Calculated properties

Within r2SCAN, La₂PdAl₁₀ (I4/mmm) is found to have a bandwidth of hyperbolic dispersion of 0.00 eV and an interband ε2 averaged over 800–2500 nm of 42.
SrMgAg2Al2 (P-3m1) was studied in r2SCAN, where its bandwidth of hyperbolic dispersion equals 1.01 eV and its interband ε2 averaged over 800–2500 nm equals 20.